Computed values

Within HSE06 with spin–orbit coupling, free holes in Si₂(CN₂)N₂ [No. 41] is found to have a thermopower at 600 K for a doping level of 1e+18 cm⁻³ of 812 μV/K, a thermopower at 600 K for a doping level of 1e+19 cm⁻³ of 614 μV/K, a thermopower at 600 K for a doping level of 1e+20 cm⁻³ of 417 μV/K and a thermopower at 600 K for a doping level of 1e+21 cm⁻³ of 227 μV/K.